crystal & symmetry & method & plasma energy in r2SCAN [eV] & resistivity at 300 K of a square wire 8 nm wide in r2SCAN [μΩ cm] & phonon-limited resistivity at 77 K by Ziman's formula [μΩ cm] & Drude lifetime of the electrons at 300 K in r2SCAN [fs] & rise of the phonon-limited resistivity with temperature at 300 K in r2SCAN [% per K] & ratio of the highest to the lowest resistivity by direction in r2SCAN \\
\hline
hexagonal Sm$_{2}$NiAs$_{2}$ & P6$_{3}$/mmc & r2SCAN meta-GGA & 2.08 & 90.5 & 10.14 & 19.2 & 0.356 & 2.13 \\